DFT results

## K2C2O4 (Pbam)
r2SCAN results
mean on site force constant (K): 42 N/m
mean on site force constant (C): 842 N/m
mean on site force constant (O): 401 N/m

## tetragonal CsNi(CN)2Cl (I4/mmm, #139)
r2SCAN results
mean Bader basin volume (Cs): 38.4 Å³
mean Bader basin volume (Ni): 9.9 Å³
mean Bader basin volume (C): 11.0 Å³
mean Bader basin volume (N): 18.8 Å³
mean Bader basin volume (Cl): 31.2 Å³

## CsRbFeH4 (I-4m2)
r2SCAN results
net moment: 0.29 μB/atom

## TaRh3Si (P2/m)
r2SCAN results
volume: 14.1 Å³/atom

## P6/mmm AlB2(0001) on P6/mmm BaAg5(0001)
r2SCAN+rVV10 results
work of separation: 2.32 J/m²
shortest distance across: 2.27 Å
contact potential: 2.92 eV

## tetragonal ZnLuAlTe4 (I-4, #82)
PBEsol results
volume: 33.3 Å³/atom

## WMo11 (Immm)
r2SCAN results
interband ε2 (3 eV): 25
interband ε2 (5 eV): 22

## Cr3AlC2 MAX phase (P63/mmc, #194)
PBEsol results
shear modulus: 126 GPa
Young's modulus: 316 GPa

## I41/amd SrCu2O2(100) on R-3m LiCoO2(0001)
r2SCAN+rVV10 results
work of separation: 1.54 J/m²
shortest distance across: 1.79 Å
interface dipole: 1.83 eV

## orthorhombic LiZnCl3 (Cmc21, #36)
r2SCAN+SOC results
valence spin splitting: 0.00 meV
conduction spin splitting: 0.00 meV

## trigonal HfNbN (P3m1, #156)
r2SCAN results
states at the Fermi level: 0.22 per eV per atom

## C14H14BrFO (P1)
r2SCAN+rVV10 shifted to the HSE06 gap results
refractive index at long wavelengths: 1.77
electronic permittivity: 3.12
refractive index at 589 nm: 1.81
birefringence at long wavelengths: 0.328
birefringence at 589 nm: 0.390
Abbe number: 21

## amorphous silicon-oxygen (33.3 at.% Si and 66.7 at.% O), holes trapped by the film itself
HSE06 results
remark: this method failed its lab check; a learned potential made the glass; HSE06 spreads holes too much in silica; often metastable
standard deviation over sites of the transition level above valence band (+1/0): 0.14 eV

## inverse perovskite Sc3InN
r2SCAN results
remark: without LO-TO splitting
top optical phonon: 475 cm-1

## NaCe3S6 (Cmc21)
r2SCAN results
mean Bader charge (Na): 0.86 e
mean Bader charge (Ce): 1.97 e
mean Bader charge (S): -1.13 e

## monoclinic Nb2Se5 (C2/c, #15)
PBEsol results
volume: 22.9 Å³/atom